Computed values

| formula | space group | system | method | remark | result |
|---|---|---|---|---|---|
| K3Pt2O4 | Cmcm | (010) surface, ending in K over 2 K | DFT (r2SCAN) | - | E$_{surf}$ 0.36 J/m² |
| Cu(111) on LaPO4(001) (monazite structure) | - | - | r2SCAN+rVV10 with HSE06 band edges | - | electron Schottky barrier 3.31 eV |
| BaPdRhO6 | P312 | - | DFT (r2SCAN) | without LO-TO splitting | highest-frequency Γ mode without LO–TO splitting 650 cm^-1 |
| C$_{27}$H$_{18}$Br$_2$ | C2 | - | r2SCAN+rVV10 | - | second-order elastic constant C$_{11}$ 11.3 GPa; second-order elastic constant C$_{12}$ 8.0 GPa; second-order elastic constant C$_{13}$ 6.0 GPa; second-order elastic constant C$_{22}$ 22.2 GPa; second-order elastic constant C$_{23}$ 4.7 GPa; second-order elastic constant C$_{33}$ 18.0 GPa |
| AsTeCl | P3m1 | at 300 K | r2SCAN+rVV10 | - | median mean free path of heat-carrying phonons 16 nm; median heat-carrier speed 2.0 km s⁻¹; median phonon lifetime (heat-carrying modes) 7.9 ps |
| Ni$_2$Zr$_9$P$_4$ | P4/mbm | - | DFT (r2SCAN) | - | Zr RMS displacement per axis at 298 K 0.067 angstrom; Ni RMS displacement per axis at 298 K 0.078 angstrom; P RMS displacement per axis at 298 K 0.067 angstrom |
| SnBaS$_3$ | Pnma | - | strained cells' stresses (r2SCAN+rVV10) | - | longitudinal modulus used as AMSET input 96 GPa |
| Cu2SnS3 | Cc | - | HSE06+D3 | - | calculated band gap 0.85 eV |
| TiPtSi | P63mc | neutral Si vacancy, 36-atom cell, from the pure elements | mBEEF | doubtful: it includes the strain energy of another functional's geometry | defect formation enthalpy ΔH$_f$ 3.00 eV |
| Au$_3$Ti$_2$Mg | P4/mmm | - | DFT-LDA | - | net magnetization 0.00 μ_B/atom |
| SnBiKS$_3$ | P2$_1$/m | - | r2SCAN+rVV10 | - | in-plane conduction-band effective mass 0.41 mₑ; electron density-of-states effective mass 0.89 mₑ; effective conduction band density of states (300 K) 2.1e+19 cm^-3; ΔE to next CB 0.72 eV; hole effective mass m$_h$* 1.5 mₑ; in-plane m$_h$* 2.7 mₑ |
| Mo$_{0.048}$Sn$_{0.952}$S$_2$ | P$\bar{3}$m1 | random substitutional alloy | r2SCAN+rVV10 | - | enthalpy of mixing 10.7 meV per atom; interaction parameter Ω 0.707 eV per shared site; spin magnetisation per atom 0.03 μ_B/atom; ρ 4.38 g cm⁻³; deviation from Vegard's law, (V − V$_{Vegard}$)/V$_{Vegard}$ 0.7 % |
| C$_{12}$H$_{16}$O$_2$ | P$\bar{1}$ | - | r2SCAN+rVV10 shifted to the HSE06 gap | - | static refractive index n(0) 1.64; electronic contribution to the dielectric constant 2.69; refractive index at 589 nm 1.65; birefringence Δn at long wavelengths 0.107; birefringence at a wavelength of 589 nm 0.114; Abbe value 60 |
| wurtzite MgSe | - | - | r2SCAN+rVV10 and r2SCAN | signs depend on the cell's orientation | piezoelectric stress constant (e$_{15}$) -0.16 C m⁻²; piezoelectric stress constant (e$_{31}$) -0.21 C m⁻²; piezoelectric stress constant (e$_{33}$) 0.48 C m⁻² |
| Tc$_2$RbCsO$_8$ | R$\bar{3}$m | - | DFT (r2SCAN) | - | V$_{zz}$ at the Cs nucleus 1.03 ×10²¹ V/m²; η of the EFG at Cs 0.00; abs(C$_Q$) for Cs 0.086 MHz; highest zero-field quadrupole resonance frequency of the Cs nuclei 0.018 MHz; V$_{zz}$ at the Rb nucleus -7.70 ×10²¹ V/m²; η of the EFG at Rb 0.00 |
| Ge$_{17}$As$_{10}$Te$_{73}$ glass (at.%) | - | - | r2SCAN+rVV10 | a learned potential made the glass; its conductivities tend to be high | Cahill-Pohl minimum thermal conductivity at 300 K 0.23 W/m·K; high-temperature minimum thermal conductivity (Cahill model) 0.23 W/m·K; longitudinal sound speed c$_L$ 2.17 km s⁻¹; v$_T$ 1.15 km s⁻¹ |
| fluorite CaF$_2$ | - | fluorine-vacancy pair (F$_{i}$–V$_{Ca}$) | PBE0 | v_Ca–F_i(-3) may not be converged | binding energy of the complex (V$_{Ca}^{2-}$ + F$_{i}^{1-}$ → (V$_{Ca}$–F$_{i}$)$^{3-}$, energy released on pairing) -0.78 eV |
| FeSeS | P2$_1$3 | (001)-oriented surface, 11.0 Å film | DFT-LDA | - | surface electron affinity (EA) 4.67 eV |
| Nb$_2$Mg$_3$O$_8$ | R$\bar{3}$m | - | HSE06+BSE | - | binding energy of the lowest zero-momentum exciton 2.045 eV; energy of the first bright exciton 4.496 eV; index of refraction at 589 nm (excitons included) 1.927 |
| MoTe | P6$_3$/m | no spin | DFT (r2SCAN) | - | ΔH$_f$ -0.26 eV atom⁻¹ |
| W$_2$Ti$_2$CN | Imm2 | - | optB88-vdW | - | average DOS within approximately ±0.2 eV of the Fermi level 0.668 states/eV per atom |
| NbGaBa$_2$O$_6$ | Fm$\bar{3}$m | substitutional silicon impurity at the gallium site | r2SCAN with HSE06 band edges | further charges may be stable | trap level E$_t$ − E$_v$ (1+/0) 4.06 eV; donor ionization energy (1+/0) 0.75 eV |
| Pd$_2$Sc$_3$Si$_4$ | C2/m | - | DFT (r2SCAN) | - | reflectance at 450 nm 46 %; reflectance at 550 nm 51 %; reflectance at 633 nm 52 %; reflectance at 650 nm 52 % |
| ZnRh$_2$Y$_2$ | C2/c | - | DFT (r2SCAN) | - | V$_{zz}$ at the Y nucleus 6.48 ×10²¹ V/m²; η of the EFG at Y 0.62; V$_{zz}$ at the Rh nucleus -13.7 ×10²¹ V/m²; η of the EFG at Rh 0.71; V$_{zz}$ at the Zn nucleus -6.70 ×10²¹ V/m²; η of the EFG at Zn 0.30 |
| Ir$_3$Ni$_7$ | C2/m | - | DFT (r2SCAN) | - | maximum local magnetic moment 0.92 μ_B; magnetization 0.79 T; absolute value of the spin polarization at E$_F$ 56 %; energy advantage of parallel spin alignment over the best alternative arrangement 20 meV per magnetic atom |
| Cu$_2$Mg$_2$Sr$_3$P$_4$ | P$\bar{3}$m1 | - | DFT (r2SCAN) | - | specific isochoric heat capacity c$_v$ at T = 298 K 0.450 J/g·K |
| Sc$_3$GeSe$_2$ | Immm | - | linear response in r2SCAN | - | electron-phonon coupling constant 0.22 |
| Mg2ScCl6 | P-1 | - | r2SCAN+rVV10 | - | Mg–Cl nearest-neighbor distance 2.48 angstrom; Sc–Cl nearest-neighbor distance 2.55 angstrom |
| CaSb$_2$F$_{12}$ | P$\bar{1}$ | holes | r2SCAN + spin-orbit coupling | The holes are so heavy that they may hop rather than move in bands, which the calculation assumes | S at carrier concentration 1e+18 cm⁻³ and T = 600 K 926 μV K⁻¹; S at carrier concentration 1e+19 cm⁻³ and T = 600 K 728 μV K⁻¹; S at carrier concentration 1e+20 cm⁻³ and T = 600 K 530 μV K⁻¹; S at carrier concentration 1e+21 cm⁻³ and T = 600 K 331 μV K⁻¹ |
| O$_{66.67}$Zr$_{33.33}$ glass | - | substitutional strontium impurity at the zirconium site, mean over sites, Fermi level at the valence band's top, against fcc Sr and ω-Zr | DFT (r2SCAN) | the same calculation in HSE06 failed its lab check; a learned potential made the glass | formation energy E^f[X^q] at q = 0 5.66 eV; formation energy E^f[X^q] at q = -1 6.84 eV; formation energy E^f[X^q] at q = -2 7.37 eV |
| Y5ScIr6 | Cmmm | - | DFT (r2SCAN) | metallic, and in good metals electrons carry most of the heat | K/G 2.94; longitudinal sound velocity 4.23 km s⁻¹; transverse wave speed c$_T$ 2.04 km s⁻¹; Debye sound velocity v$_D$ 2.30 km s⁻¹; Debye temperature 255 K; minimum lattice thermal conductivity κ$_{min}$ 0.64 W/m·K |
| Cu$_4$AgPt$_3$ | Pmm2 | -3% uniaxial strain along [010], other dimensions held | PET-MAD-S 1.6 (machine-learned potential) | - | energy difference ΔE with respect to the unstrained lattice 7.810 meV per atom; uniaxial stress (tension positive) -6.182 GPa |